Computed values

We ran PET-OMat-S (machine-learned potential) on Pt2Co3Re3 [P-6m2] and found that its lowest Γ-point phonon frequency excluding acoustic modes (imaginary reported as negative) is 78.28 cm-1.
When Pb2BaP2 [P-3m1] is calculated with LDA, the lowest Γ-point phonon frequency excluding acoustic modes (imaginary reported as negative) is 57.89 cm-1.
We ran PET-MAD-S 1.6 (machine-learned potential) on MoW2O9 [Cmmm] and found that its lowest Γ-point phonon frequency excluding acoustic modes (imaginary reported as negative) is -352.9 cm-1.
We ran PET-OMat-S (machine-learned potential) on InLi4H4 [I4/m] and found that its lowest Γ-point phonon frequency excluding acoustic modes (imaginary reported as negative) is 128.8 cm-1.
We ran PBEsol on CuBaAs [P-6m2] and found that its lowest Γ-point phonon frequency excluding acoustic modes (imaginary reported as negative) is 100.1 cm-1.
When wurtzite beryllium telluride is calculated with PBEsol, the lowest Γ-point phonon frequency excluding acoustic modes (imaginary reported as negative) is 65.33 cm-1, the κl,avg (300 K) is 68.10 W m⁻¹ K⁻¹, the in-plane (⊥ c) lattice thermal conductivity at room temperature is 69.76 W m⁻¹ K⁻¹, the κL along the c axis at room temperature is 64.79 W m⁻¹ K⁻¹ and the direction-averaged lattice contribution to the thermal conductivity at room temperature with every element isotopically pure is 132.1 W m⁻¹ K⁻¹.
We ran PBE+D3 on InAlSb2 [R3m] (+2.25% shear strain between [11-20] and [0001]) and found that its lowest Γ-point phonon frequency excluding acoustic modes (imaginary reported as negative) is 39.08 cm-1.
We ran LDA on TaTiCN [P4/mmm] and found that its lowest Γ-point phonon frequency excluding acoustic modes (imaginary reported as negative) is 220.8 cm-1.
In experiments on FeSi (P213), the thermal conductivity is 10.13 W/(m K) (293 K). When ε-iron monosilicide is calculated with PBEsol, the lowest Γ-point phonon frequency excluding acoustic modes (imaginary reported as negative) is 212.6 cm-1, the κl,avg (300 K) is 23.46 W m⁻¹ K⁻¹ and the direction-averaged lattice contribution to the thermal conductivity at room temperature with every element isotopically pure is 24.01 W m⁻¹ K⁻¹.
When In2NAs [P-4m2] is calculated with PBEsol, the lowest Γ-point phonon frequency excluding acoustic modes (imaginary reported as negative) is 71.85 cm-1.
When Ag2NiRh [P4/mmm] is calculated with PBEsol, the lowest Γ-point phonon frequency excluding acoustic modes (imaginary reported as negative) is 97.17 cm-1.
When GaB2P3 [P3m1] is calculated with PET-MAD-S 1.6 (machine-learned potential), the lowest Γ-point phonon frequency excluding acoustic modes (imaginary reported as negative) is 113.0 cm-1.
When bismuth telluride bromide [Pnma] is calculated with r2SCAN+D3(BJ), the lowest Γ-point phonon frequency excluding acoustic modes (imaginary reported as negative) is 18.38 cm-1.
We ran WC on marcasite-type ruthenium diarsenide [Pnnm] and found that its lowest Γ-point phonon frequency excluding acoustic modes (imaginary reported as negative) is 126.9 cm-1.
We ran PBEsol on WTiN [P4/nmm] and found that its lowest Γ-point phonon frequency excluding acoustic modes (imaginary reported as negative) is 57.68 cm-1.
We ran PBEsol on dipotassium sulfide [Fm-3m] (+1% [111] uniaxial strain) and found that its lowest Γ-point phonon frequency excluding acoustic modes (imaginary reported as negative) is 125.9 cm-1, its κl,avg (300 K) is 3.543 W m⁻¹ K⁻¹, its in-plane (⊥ c) lattice thermal conductivity at room temperature is 3.585 W m⁻¹ K⁻¹, its κL along the c axis at room temperature is 3.458 W m⁻¹ K⁻¹ and its direction-averaged lattice contribution to the thermal conductivity at room temperature with every element isotopically pure is 3.566 W m⁻¹ K⁻¹.
We ran PET-OMAD-S (machine-learned potential) on AlWTiC [P-6m2] and found that its lowest Γ-point phonon frequency excluding acoustic modes (imaginary reported as negative) is 67.03 cm-1.
When zinc-blende beryllium sulphide (-1.5% [111] uniaxial strain) is calculated with PBEsol, the lowest Γ-point phonon frequency excluding acoustic modes (imaginary reported as negative) is 582.6 cm-1.
We ran vdW-DF-cx on Al3PAs2 [I-4m2] and found that its lowest Γ-point phonon frequency excluding acoustic modes (imaginary reported as negative) is 87.95 cm-1.
We ran r2SCAN on AlCuPt [P3m1] and found that its lowest Γ-point phonon frequency excluding acoustic modes (imaginary reported as negative) is 84.26 cm-1, its basal-plane ρe-ph at room temperature is 9.425 μΩ·cm, its phonon-limited electrical resistivity ρc at room temperature is 7.619 μΩ·cm, its electron-phonon mass enhancement parameter λ is 0.389 and its electron mean free path at room temperature is 10.09 nm.
We ran PET-OMat-S (machine-learned potential) on ordered In0.5Sc0.5N [R3m] and found that its lowest Γ-point phonon frequency excluding acoustic modes (imaginary reported as negative) is 105.9 cm-1, its κl,avg (300 K) is 62.19 W m⁻¹ K⁻¹, its in-plane (⊥ c) lattice thermal conductivity at room temperature is 72.63 W m⁻¹ K⁻¹, its κL along the c axis at room temperature is 41.30 W m⁻¹ K⁻¹ and its direction-averaged lattice contribution to the thermal conductivity at room temperature with every element isotopically pure is 62.51 W m⁻¹ K⁻¹.
When calcium cyanamide [R-3m] ((0001) biaxial strain, ε = +1.5%) is calculated with PET-MAD-S 1.6 (machine-learned potential), the lowest Γ-point phonon frequency excluding acoustic modes (imaginary reported as negative) is 233.9 cm-1.
We ran revPBE on antifluorite magnesium stannide (at 3 GPa) and found that its lowest Γ-point phonon frequency excluding acoustic modes (imaginary reported as negative) is 215.8 cm-1.
When vacancy-ordered double perovskite cesium hexaiodotellurate (at 1.5 GPa) is calculated with r2SCAN, the lowest Γ-point phonon frequency excluding acoustic modes (imaginary reported as negative) is 17.93 cm-1.